Q: What does DFT (r2SCAN) give for Ni15Si4Zr [P4/mmm, no. 123]?
A: The reflectance (450 nm) is 55 %, the reflectance (550 nm) is 64 %, the reflectance (633 nm) is 67 % and the reflectance (650 nm) is 67 %.

Q: What does DFT (r2SCAN) give for La2HfCo [Pnma]?
A: The nearest neighbours (Hf–Co) is 2.42 Å and the nearest neighbours (La–Co) is 2.88 Å.

Q: What does r2SCAN+rVV10 give for PrMg(100) [Pm-3m] on Fe(100) [Im-3m], lattice match 2?
A: The work of separation is 2.18 J/m², the shortest distance across is 2.69 Å and the contact potential is -0.203 eV.

Q: What does r2SCAN+rVV10 give for Cr2Re4O16(O2)·12H2O [P-1]?
A: The largest atomic moment is 2.30 μB, the magnetisation is 0.00 T and the lead of parallel spins over the best other order is -13.2 meV per magnetic atom.

Task: estimate the DFT (r2SCAN) result for AsFeTi [P-62m, no. 189].
Answer: mean phonon frequency (Ti) 222 cm-1, mean phonon frequency (Fe) 201 cm-1 and mean phonon frequency (As) 209 cm-1

Q: What does r2SCAN+rVV10 give for Cs2RbTaTe4 [I-42m, no. 121]?
A: The computed band gap is 1.68 eV.

Task: estimate the rSCAN result for C5Si2TiV2 [P3m1, no. 156] (+1% (0001) biaxial strain).
Answer: computed band gap 0.00 eV

Q: What does r2SCAN+rVV10 give for AuGdSrTe3 [Cmcm, no. 63]?
A: The distance to the next valence band of its spin is 0.05 eV.

Task: estimate the DFT (r2SCAN) result for BN2Ti4 [Cmcm, no. 63].
Answer: density 4.97 g/cm³, energy above competing phases 52 meV/atom, cohesive energy 6.34 eV/atom and states at Fermi level 0.41 per eV per atom

Q: What does DFT (r2SCAN) give for CeS2 [Pnma, no. 62] (evaluated at temperature T = 300 K)?
A: The cubic forces at classical thermal displacements percent of harmonic is 17, the four phonon percent of heat carrying phonons scattering is 4 and the tunnelling percent of conductivity is 7.

Task: estimate the MACE-MPA-0 (machine-learned potential) result for Ti2ReIr2CoAl2 [P-4m2].
Answer: shear modulus (Hill average) 107.9 GPa, Young's modulus (Hill average) 282.1 GPa, elastic constant C11 397.8 GPa, elastic constant C12 151.9 GPa, elastic constant C13 184.2 GPa and elastic constant C33 355.5 GPa

Task: estimate the PBEsol+DMFT result for phosphorus replacing oxygen (site 2 of 2) in CaNi4O8 [R-3m, no. 166] (dopant: P, 12.5%) (remark: doubtful: the cells may differ in a second way, such as a distortion that only some of them made, so their differences needn't come from the stated change).
Answer: largest lasting moment of a d shell in the paramagnet 0.937 μB and largest instantaneous moment of a d shell 1.370 μB

Q: What does r2SCAN+U give for Mn3O12P3Ra [Imma, no. 74]?
A: The nearest neighbours (P–O) is 1.52 Å, the nearest neighbours (Mn–O) is 1.99 Å and the nearest neighbours (Ra–O) is 2.78 Å.

Q: What does SevenNet-l3i5 (machine-learned potential) give for AgLiO2 [C2/c, no. 15]?
A: The lowest optical phonon at the zone centre (negative if imaginary) is 65.88 cm⁻¹.

Task: estimate the DFT (r2SCAN) result for LiPaS4Zr [Imma, no. 74].
Answer: nearest neighbours (Li–S) 2.46 Å, nearest neighbours (Zr–S) 2.61 Å and nearest neighbours (Pa–S) 2.72 Å

Task: estimate the SevenNet-l3i5 (machine-learned potential) result for CdCs2La2Te6Zn [Amm2, no. 38].
Answer: energy of formation -1.18 eV/atom

Task: estimate the PET-MAD-S 1.6 (machine-learned potential) result for Ga2Al2As3Sb [Amm2].
Answer: energy of formation -0.43 eV/atom

Task: estimate the DFT (r2SCAN) result for Ba4Pt3Ag [Pmm2].
Answer: states at the Fermi level 0.31 per eV per atom

Q: What does DFT (r2SCAN) give for Ti8FeCu3 [P4/mmm]?
A: The electrons per atom (filled shells, Ti 3d) is 3.0, the band centre from the Fermi level (filled shells, Ti 3d) is -1.41 eV, the electrons per atom (filled shells, Fe 3d) is 7.0, the band centre from the Fermi level (filled shells, Fe 3d) is -1.82 eV, the electrons per atom (filled shells, Cu 3d) is 9.7 and the band centre from the Fermi level (filled shells, Cu 3d) is -3.51 eV.

Q: What does DFT (r2SCAN) give for CuS4Sc5 [C2/m, no. 12]?
A: The interband ε2 (3 eV) is 4.1 and the interband ε2 (5 eV) is 6.3.

Task: estimate the hybrid DFT (HSE06) result for AlGa4P5 [R3m, no. 160] (+2.4% (0001) biaxial strain).
Answer: computed smallest direct gap 2.107 eV

Q: What does r2SCAN+rVV10 give for AsBiCa2Zn [P21/m, no. 11]?
A: The electron density of states mass is 2.0 m_e, the effective density of conduction states at 300 K is 7.2e+19 per cm³, the distance to the next conduction band is 0.00 eV, the hole mass is 0.14 m_e, the hole density of states mass is 0.26 m_e and the effective density of valence states at 300 K is 3.2e+18 per cm³.

Task: estimate the DFT (r2SCAN) result for Pb6SSe4Te [Cm, no. 8] (remark: doubtful).
Answer: hole mass (harmonic mean over directions) 0.143 m_e

Task: estimate the hybrid DFT (HSE06) result for sulfur on the aluminum site in cubic spinel Al2S4Zn.
Answer: transition level above valence band (+1/0) 1.86 eV, transition level below conduction band (+1/0) 1.57 eV, transition level above valence band (0/-1) 2.15 eV and transition level below conduction band (0/-1) 1.29 eV

Task: estimate the DFT (r2SCAN) result for alpha-SV3.
Answer: net moment 0.00 μB/atom

Task: estimate the r2SCAN+rVV10 result for a self-trapped electron polaron in O5PdSe2 [C2/c, no. 15].
Answer: trapping energy 0.21 eV, level below conduction band 0.82 eV, distortion energy 0.61 eV and hopping barrier 0.10 eV

Task: estimate the DFT (r2SCAN) result for O5PdRaY2 [P4/mbm, no. 127].
Answer: electrons per atom (filled shells, Y 4d) 1.2, band centre from the valence band top (filled shells, Y 4d) -2.91 eV, electrons per atom (filled shells, Pd 4d) 8.6, band centre from the valence band top (filled shells, Pd 4d) -2.40 eV, electrons per atom (filled shells, O 2p) 5.0 and band centre from the valence band top (filled shells, O 2p) -2.46 eV

Task: estimate the DFT (r2SCAN) result for Al4Ba2IrPd [Amm2, no. 38].
Answer: elastic constant (C11) 107 GPa, elastic constant (C12) 46.3 GPa, elastic constant (C13) 36.2 GPa, elastic constant (C22) 142 GPa, elastic constant (C23) 26.9 GPa and elastic constant (C33) 77.6 GPa

Q: What does DFT (r2SCAN) give for Si0.8Hf0.2O2 on InGaAs2 (remark: a learned potential made the glass; this method failed its lab check)?
A: The insulator density is 3.265 g/cm³ and the insulator's optical permittivity is 2.344.

Q: What does hybrid DFT (HSE06) give for Mg vacancy in MgBe2S3 [Cc]?
A: The transition level above valence band (0/-2) is 1.66 eV and the transition level below conduction band (0/-2) is 2.46 eV.

Task: estimate the hybrid DFT (HSE06) result for CmTeI [Pmmn, no. 59].
Answer: computed least direct gap 2.28 eV

Q: What does DFT (r2SCAN) give for AuGaLaZn2 [Imm2, no. 44]?
A: The permittivity at 633 nm (ε1) is -4.2 and the permittivity at 633 nm (ε2) is 16.